crystal, symmetry, functional, remark, orientationally averaged effective hole mass (harmonic average) [m₀]
Ba2MgO2Cl2, C2/m, DFT-LDA, -, 2.109
BaAg₂ZrTeS₂Se, "P1, no. 1", DFT (PBEsol), doubtful, 0.643
CaMgPb₂P₄, "I-4, no. 82", DFT-LDA, -, 0.233
Mg₂NiBr₆, "C2/m, no. 12", r2SCAN+rVV10, doubtful, 1.051